DFT results

## IrKTe2 [P-3m1, #164]
hybrid DFT (HSE06) results
computed band gap: 1.6 eV

## delafossite CuInO2 [R-3m, #166]
DFT-PBEsol results
density: 6.380 g/cm³
mean distance to the nearest neighbour: 1.915 Å
lattice constant a: 3.310 Å
lattice constant c: 17.31 Å
mean distance from the In site to its 6 nearest neighbours: 2.186 Å
experiment: a = 3.292, c = 17.388 Å (delafossite)

## lithium metaarsenate (LiAsO3) [R-3c, #167], biaxial ε_∥ = +1.5%, (0001) plane
GLLB-SC results
computed smallest direct gap: 4.978 eV

## magnesium germanium nitride (MgGeN2) [R3m, #160]
DFT (r2SCAN) results
remark: doubtful
hole mass (harmonic mean over directions): 0.540 m_e